Formula, Space group, Case, Theory, "n(193 nm, HSE06)", HSE06 birefringence at 193 nm
iron sesquioxide (Fe₂O₃), "C2/m, monoclinic", wavelength: 193, DFT-HSE06, 1.86, 0.226